formula  space group  system  functional  electronic specific heat coefficient [mJ/(mol K²)]  experimental value
V₄Pd  Fmmm  -  PBEsol+DMFT  18.340  -
TaCoNiGa  P4/nmm  -  PBEsol+DMFT  20.712  -
BaNiGe₂  P2₁/m  -  PBEsol+DMFT  6.760  -
VMoNbS₆  Cm  +1% (001) biaxial strain  PBEsol+DMFT  11.106  -
ZrRu₂SiGe  P4/mmm  1/1 superlattice  PBEsol+DMFT  4.750  -
ScNb₂Al  P4/mmm  -  PBEsol+DMFT  6.212  -
CoN  Fm-3m  -  PBEsol+DMFT  9.004  -
VW₄Ge₃  I4/mcm  -  PBEsol+DMFT  10.712  -
Ta₂NbW₂V₄  C2/m  -  PBEsol+DMFT  34.920  -
Cr₅Ir  P4/mmm  2 GPa  PBEsol+DMFT  19.218  -
WC-type niobium(III) nitride (NbN)  -  -  PBEsol+DMFT  0.282  NbN (phase not stated): Sommerfeld coefficient 2.6 mJ/(mol K²) (low-temperature specific heat)
La2TiZnAs2O2  P-4m2  -  PBEsol+DMFT  13.216  -
Ni₃Bi₂Te₂  -  thin (001)-oriented layer, ~12 Å thick, indexed on the ordered crystal's axes  PBEsol+DMFT  12.775  -
ScNi₄Sb  F-43m  -  PBEsol+DMFT  21.624  -
Hf₃Zr₃PdSb₂  P-62m  -  PBEsol+DMFT  13.761  -
HfRh₂Zn  Fm-3m  -  PBEsol+DMFT  2.076  -
Co₃AuSn₂ (10-10) surface  P-3m1  11.2 Å thin film  PBEsol+DMFT  43.026  -
V3Ag2  I4/mmm  -  PBEsol+DMFT  13.880  -
Sr8Ir4CoPd3  R3m  -  PBEsol+DMFT  158.75  -
VFePt2  P4/mmm  -  PBEsol+DMFT  26.312  -
ZrCoCuZn  F-43m  -  PBEsol+DMFT  20.440  -
Y2RuCo  Fm-3m  -  PBEsol+DMFT  7.380  -
Ti4CoPd  P4/mmm  (110) surface, 8.5 Å film  PBEsol+DMFT  22.500  -
SrNiGe₃  Fmm2  -  PBEsol+DMFT  4.135  -